Calculated properties

orthorhombic CuSbS (Pnma) | the RPA on formation and cohesion (on r2SCAN's orbitals) | cohesive energy in the random-phase approximation 3.12 eV atom⁻¹ | formation energy in the random phase approximation -0.21 eV atom⁻¹
α-GeTe | the RPA on formation and cohesion (on r2SCAN's orbitals) | cohesive energy in the random-phase approximation 3.04 eV atom⁻¹ [measured: cohesive energy 3.05 eV per atom (heats of formation)]